## PbPt2SiTi2 (P-4m2, No. 115)
PET-OMAD-S (machine-learned potential) results
lowest Γ-point phonon frequency excluding acoustic modes (imaginary reported as negative): 90.21 1/cm

## (112)-oriented AlCa3O12Ti3Y surface (P1, No. 1)
DFT (r2SCAN) results
surface energy σ: 1.4 J m-2

## Hf4IrMn3 (Pmmm, No. 47)
DFT (r2SCAN) results
magnetic polarization J: 0.54 T
spin polarization at the Fermi level: -45 %

## C24H14O4 (P-1, No. 2)
r2SCAN+rVV10 results
electron effective mass m*: 4.20 m_0

## F4LiV (P2/c, No. 13)
r2SCAN+U results
m_e* (DOS): 8.5 m_0
electron effective density of states (Nc) at 300 K: 6.2e+20 cm⁻³
E(next same-spin CB) − E(lowest CB): 0.11 eV
energy separation to the opposite-spin conduction band minimum: 1.26 eV
effective mass of holes: 42 m_0
density of states effective mass of holes: 25 m_0

## CuPSn (P-6m2, No. 187)
DFT (r2SCAN) results
mean interband ε″ (800–2500 nm): 6.4

## ordered Cs1.5Na0.5AuAs (Pm, No. 6)
r2SCAN+rVV10 results
⟨V_Bader⟩(Cs): 37.0 Å³
⟨V_Bader⟩(Na): 13.1 Å³
⟨V_Bader⟩(Au): 31.4 Å³
⟨V_Bader⟩(As): 39.5 Å³

## Cl5PbRb3 (Pnma, No. 62)
r2SCAN+SOC results
spin splitting ΔE_VB: 0.00 meV
valence-band spin-splitting constant: 0.00 eV Å
energy separation of the spin-split conduction bands: 0.00 meV
k-linear conduction-band spin-splitting coefficient: 0.00 eV Å

## (10-10)-oriented Bi2Sr6Zn surface (P-62m, No. 189), 22.9 Å thin film
DFT (PBEsol) results
remark: doubtful
density of electronic states g(E) within roughly 0.2 eV on either side of the Fermi level: 0.559 states/eV per atom

## ordered Cd0.5Zn0.5Te0.5Se0.5 (I212121, No. 24), at T = 300 K
r2SCAN+rVV10 results
median mean free path of heat-carrying phonons: 100 nm
thermal-conductivity-weighted median phonon group velocity: 1.9 km s⁻¹
median phonon lifetime (heat-carrying modes): 55 ps

## BeCdTe2 (Pna21, No. 33)
r2SCAN+rVV10 and r2SCAN results
maximum longitudinal piezoelectric stress coefficient: 0.07 C m⁻²
max. longitudinal piezo coefficient d: 1.4 pC/N
maximum shear piezoelectric charge constant: 3.1 pC/N
abs(d_h): 0.7 pC/N
longitudinal g_max: 15.9 mV m/N
largest squared thickness coupling factor: 0.1 %

## C36H44 (P-1)
r2SCAN+rVV10 results
stiffness matrix element C24: -0.6 GPa
stiffness matrix element C25: 1.1 GPa
stiffness matrix element C26: 0.9 GPa
stiffness matrix element C34: 1.8 GPa
stiffness matrix element C35: -1.7 GPa
stiffness matrix element C36: -0.2 GPa

## glassy C72Si21H7 (ρ = 1.979 g/cm³)
r2SCAN+rVV10 results
remark: a learned potential made the glass
scalar pressure P: -1.9 GPa

## Ag4F5Li (I4, No. 79)
hybrid DFT (HSE06) results
calculated electronic band gap: 1.7 eV

## Mn2Ni3Rh3 (Pmmm, No. 47)
DFT (r2SCAN) results
remark: metallic, and in good metals electrons carry most of the heat
K/G: 2.07
longitudinal sound velocity: 5.72 km s⁻¹
transverse sound velocity: 3.10 km s⁻¹
Debye-averaged speed of sound: 3.46 km s⁻¹
Debye temperature T_D: 443 K
glass limit of κ_lat: 1.2 W/(m·K)

## F5FrK4 (C2/m, No. 12)
r2SCAN shifted to the HSE06 gap results
threshold energy for direct absorption of 1 per micrometer: 7.59 eV
calculated energy difference ΔE (absorption onset minus band gap): 0.18 eV
threshold energy for direct absorption of 10 per micrometer: 8.27 eV
direct absorption coefficient at 589 nm: 0.00 per μm
theoretical maximum power conversion efficiency of a 0.5 μm thick solar cell from direct absorption: 0.0 %